First-principles data

rhombohedral CsSmS2 in No. 166 by r2SCAN+rVV10 and r2SCAN => Fröhlich polaron constant α of conduction electrons 1.94, stabilisation energy of the electron polaron 65 meV, conduction-band polaron mass 0.73 m_e, hole Fröhlich parameter α_h 2.51, hole polaron stabilization energy 84 meV, polaron effective mass m_p* (holes) 1.5 m_e
tetragonal Ba2YO3F in No. 129 by DFT (r2SCAN) => Fröhlich polaron constant α of conduction electrons 5.56, mean LO phonon frequency ω_LO 33 meV
BiRhO3 in Pnma by DFT (r2SCAN) => Fröhlich polaron constant α of conduction electrons 2.73, stabilisation energy of the electron polaron 71 meV, conduction-band polaron mass 3.7 m_e, hole Fröhlich parameter α_h 2.39, hole polaron stabilization energy 62 meV, polaron effective mass m_p* (holes) 2.7 m_e
tetragonal Cs2PdI2Cl4 in No. 139 by r2SCAN+rVV10 and r2SCAN => Fröhlich polaron constant α of conduction electrons 1.83, stabilisation energy of the electron polaron 23 meV, conduction-band polaron mass 0.34 m_e, hole Fröhlich parameter α_h 3.55, hole polaron stabilization energy 46 meV